Simulation summary

We ran HSE06 on tetragonal Zr₄Se₃S (I4mm) and found that its conventional cell volume is 315.8 Å³ and its number of formula units Z is 2. We ran r2SCAN on tetragonal CrPd₁₂Cu₃ (P4/mmm) and found that its conventional cell volume (16 atoms) is 228.5 Å³. When Sn2HfGeAs4 (Cm) is calculated with LDA, the conventional cell volume is 436.4 Å³ and the number of formula units Z is 2. When orthorhombic Re₃B (Cmcm) is calculated with rSCAN, the conventional cell volume is 197.5 Å³, the number of atoms in the cell is 16 and the volume per atom is 12.34 Å³. When monoclinic Fe₇Co₆Ni (P2/m) is calculated with MEAM (force field), the conventional cell volume is 163.0 Å³ and the number of formula units Z is 1. We ran PET-OMat (a learned potential that was trained on PBE), at its own relaxed structure and not DFT's on copper aluminate spinel and found that its conventional cell volume is 542.6 Å³, its number of atoms in the cell is 56 and its volume per atom is 9.690 Å³. When tetragonal MgAg₂SiO₄ (I4̄) is calculated with PBEsol, the conventional cell volume is 205.1 Å³ and the number of formula units Z is 2. When C2H6Br5SeTa (Cmc21) is calculated with r²SCAN+D3(BJ), the conventional cell volume is 1189 Å³ and the number of formula units Z is 4. When hexagonal tungsten phosphide (WP) (P6₃/mmc) is calculated with PBEsol, the conventional cell volume (Z = 2) is 56.91 Å³. When monoclinic CrNpCl₆ (C2/m) is calculated with r²SCAN+U+rVV10, the conventional cell volume is 409.9 Å³ and the number of atoms in the cell is 16. When orthorhombic ErBiW₂O₉ (Pnma) is calculated with PBE0, the conventional cell volume is 707.2 Å³, the number of formula units Z is 4 and the volume per atom is 13.60 Å³. We ran r²SCAN+rVV10 on cubic Ba₂PtTe (Fm3̄m) and found that its conventional cell volume (Z = 4) is 519.8 Å³. We ran HSE06 on 9R-zinc(II) sulfide (R3m) and found that its conventional cell volume (hexagonal axes) is 358.2 Å³ and its number of atoms in the cell is 18. When trigonal GaAlP₂ (P3m1) is calculated with RPBE, the conventional cell volume is 86.32 Å³ and the number of formula units Z is 1. When simple cubic bismuth is calculated with PET-OMAD-S (machine-learned potential), the conventional cell volume is 33.34 Å³, the number of atoms in the cell is 1 and the volume per atom is 33.34 Å³. When orthorhombic Hf₃TiCN₃ (Pmmm) is calculated with MACE-MPA-0 (machine-learned potential), the conventional cell volume is 90.70 Å³ and the number of atoms in the cell is 8.